Simulation summary

r2SCAN+rVV10 predicts that Rb4Ac3PuTe8 (space group No. 166) has a ⟨q_Bader⟩(Rb) of 0.79 e, a ⟨q_Bader⟩(Ac) of 1.92 e, a ⟨q_Bader⟩(Pu) of 1.66 e and a ⟨q_Bader⟩(Te) of -1.32 e. PET-OMat-S (machine-learned potential) gives BaCaAg2As2 (space group No. 164) a bulk elastic modulus of 49 GPa. r²SCAN predicts that Ba2MgB6O12 (space group No. 148) (at 300 kelvin) has a cubic anharmonic force as a percentage of the harmonic force at classical thermal displacements of 13, a four-phonon scattering as a percentage of all scattering of heat-carrying phonons of 16 and a 100 × κC/(κP + κC) of 11. r²SCAN gives Sc10Bi3Te3 (space group No. 189) a volume dependence of the magnetic moment, ∂ln m/∂ln V of 1.14 and a bulk modulus (K) of 72.2 GPa. r²SCAN predicts that Ge4SSeTe2 (space group R3m) has a lowest zone-center optical phonon frequency (negative if imaginary) of 40.97 cm^-1. r²SCAN gives Li6Sb2O7 (space group P1) a formation enthalpy of -1.94 eV/atom. r2SCAN+U predicts that CuSO4 (space group P-42c) has an electric field gradient Vzz at Cu of -20.8 ×10²¹ V/m², a quadrupole asymmetry parameter for copper of 0.00, a Cu quadrupolar coupling magnitude of 111 MHz, a frequency of the uppermost Cu NQR line of 55.3 MHz, an electric field gradient Vzz at S of 1.97 ×10²¹ V/m² and a quadrupole asymmetry parameter for sulfur of 0.36. r²SCAN gives In3O3N (space group No. 166) an ωLO,max of 708 cm^-1. r²SCAN gives Rb3Be2PaO6 (space group P-3m1) an electric field gradient Vzz at Be of 1.37 ×10²¹ V/m², a quadrupole asymmetry parameter for beryllium of 0.00, a Be quadrupolar coupling magnitude of 1.75 MHz, a frequency of the uppermost Be NQR line of 0.874 MHz, an electric field gradient Vzz at Pa of -6.12 ×10²¹ V/m² and a quadrupole asymmetry parameter for protactinium of 0.00. HSE gives CaCePd2P2 (space group No. 164) a max abs(m) in Ce atomic spheres of 0.97 Bohr magnetons. r2SCAN shifted to the HSE06 gap gives CsTlTeF6 (space group No. 143) an absorption threshold for vertical transitions at α = 1 μm⁻¹ of 5.78 eV, a calculated energy difference ΔE (absorption onset minus band gap) of 0.33 eV, an absorption threshold for vertical transitions at α = 10 μm⁻¹ of 5.90 eV, an absorption coefficient at 589 nm from direct transitions of 0.00 per μm and a theoretical maximum power conversion efficiency of a 0.5 μm thick solar cell from direct absorption of 0.0 %. r2SCAN+U predicts that VO (space group No. 59) (remark: without LO-TO splitting) has a top zone-centre optical mode of 472 cm^-1. r2SCAN+rVV10 gives Ba2HfO4 (space group No. 139) a highest AO figure of merit for longitudinal acoustic waves of 1.99 10⁻¹⁵ s³/kg, a max. Brillouin FOM (n⁷p²/ρv) of 43.1 10⁻⁹ m² s/kg, a dn_avg/dP of 2.14 10⁻³ per GPa and a maximum stress-optic coefficient of 4.30 per TPa. r²SCAN gives Mg3ZnSe4 (space group No. 38) an electron effective mass m* of 0.19 m0. r2SCAN+U shifted to the HSE06 gap predicts that RbFeIrO6 (space group No. 5) has a refractive index n (λ → ∞) of 2.50, a clamped-ion dielectric permittivity ε(∞) of 6.27, a refractive index at 589 nm of 2.73, a birefringence in the long-wavelength limit of 0.588, a Δn at 589 nm of 1.060 and an absorption threshold for vertical transitions at α = 1 μm⁻¹ of 1.73 eV. r²SCAN predicts that Tl2MoSe4 (space group No. 157) has a calculated minimum direct band gap of 0.22 eV.